With r2SCAN+rVV10, we obtain for the CsCuTe₃Th (011) surface [Cmcm] a surface energy of 0.44 J/m².

Calculations on the MoNb₂Ti₃ (211) surface [P2₁/m] with r2SCAN meta-GGA yield a surface energy of 2.19 J/m².

Calculations on the AlAs₃Ni₄ (10-12) surface [P-6m2] (spin-restricted) with r2SCAN meta-GGA yield a surface energy of 1.06 J/m².

With r2SCAN+rVV10, we obtain for the (102) surface of HfNbB4 [Immm] a surface energy of 2.84 J/m².

With r2SCAN meta-GGA, we obtain for the (210) surface of SnSi9 [I-4] a surface energy of 1.53 J/m².

With r2SCAN meta-GGA, we obtain for the La₂OSn (110) surface [C2/c] a surface energy of 0.68 J/m².

Calculations on the Mg₂Si₁₀Sr₁₁ (001) surface [C2/m] (terminated by a half-occupied layer of Sr, with Si beneath) with r2SCAN meta-GGA yield a surface energy of 0.86 J/m².

Calculations on the HfSiTa (010) surface [Fmmm] with r2SCAN meta-GGA yield a surface energy of 2.92 J/m².

Calculations on the ordered Ga₀.₂₅Al₀.₇₅As (11-21) surface [P3m1] with r2SCAN meta-GGA yield a surface energy of 0.90 J/m².

Calculations on the Hf₅In₄Pt₂ (101) surface [Pnma] with r2SCAN meta-GGA yield a surface energy of 1.69 J/m².

With HSE06 hybrid DFT, we obtain for the (110) surface of MgAgBi [F-43m] (11.7 Å film) (remark: doubtful: it includes the strain energy of another functional's geometry) a surface energy of 0.52 J/m².

With r2SCAN meta-GGA, we obtain for the (101) surface of Ni2MnGa [I4/mmm] a surface energy of 2.06 J/m².

Calculations on the (001) surface of CaLu2Rh2GeSi2 [Cmc21] with r2SCAN meta-GGA yield a surface energy of 1.08 J/m².

With r2SCAN+rVV10, we obtain for the (100) surface of Sn4GeSe5 [Pnma] a surface energy of 0.27 J/m².

With r2SCAN+rVV10, we obtain for the PrRbTe₄ (101) surface [P4/nbm] (Te-terminated, with Te and RbPr beneath) a surface energy of 0.55 J/m².

With r2SCAN meta-GGA, we obtain for the Au₆Hg₅ (10-12) surface [P6₃/mcm] (remark: perhaps lowered by a distortion) a surface energy of 0.65 J/m².

With HSE06 hybrid DFT, we obtain for the (110) surface of TiV2 [I4/mmm] (4.3 Å film) (remark: doubtful: it includes the strain energy of another functional's geometry) a surface energy of 2.37 J/m².

With r2SCAN meta-GGA, we obtain for the (010) surface of CsNa2F3 [Immm] (9.1 Å film) a surface energy of 0.34 J/m².

Calculations on the ordered Sn₀.₂₅Ge₀.₅Si₀.₂₅ (001) surface [I-42d] with r2SCAN meta-GGA (remark: may be polar) yield a surface energy of 1.01 J/m².

Calculations on the (110) surface of MgGa2O4 [P4122] (ending in half a plane of Ga over MgGaO4 and Ga) with r2SCAN meta-GGA yield a surface energy of 1.57 J/m².

With r2SCAN meta-GGA, we obtain for the Pt₁₂Si₅ (101) surface [I4/m] (remark: perhaps lowered by a distortion) a surface energy of 1.34 J/m².

Calculations on the (210) surface of Cd3BeSe4 [P-43m] (ending in half a plane of Cd over Se) with r2SCAN+rVV10 yield a surface energy of 0.76 J/m².

With MACE-MPA-0 (machine-learned potential), we obtain for the K2NiF4-type dicalcium silicate (001) surface (17.4 Å thick film) a surface energy of 0.77 J/m².

With SevenNet-0 (machine-learned potential), we obtain for the (100) surface of NpOSe [P4/nmm] (9.5 Å film) a surface energy of 0.84 J/m².

With r2SCAN+U, we obtain for the MnO₃Zr (0001) surface [R-3] a surface energy of 0.78 J/m².

Calculations on the (0001) surface of NbRh2Pd [R-3m] with r2SCAN meta-GGA yield a surface energy of 2.15 J/m².

With HSE06 hybrid DFT, we obtain for the Br₆CaCsSb (11-20) surface [P312] (3.7 Å thick film) a surface energy of 0.15 J/m².

With r2SCAN+rVV10, we obtain for the (102) surface of W2SiS6 [P2] a surface energy of 0.66 J/m².

Calculations on the (210) surface plane of GeP (germanium phosphide) [P4₂/m] with r2SCAN meta-GGA yield a surface energy of 0.53 J/m².

Calculations on the As₂₄InSc₂₈Te₈ (0001) surface [P-3m1] with r2SCAN+rVV10 yield a surface energy of 0.36 J/m².

With r2SCAN meta-GGA, we obtain for the Zn₄Zr₅ (112) surface [I4/mmm] a surface energy of 1.89 J/m².

With DFT (PBEsol), we obtain for the (11-20) surface of Hf2S [P63/mmc] (5.0 Å film) a surface energy of 2.00 J/m².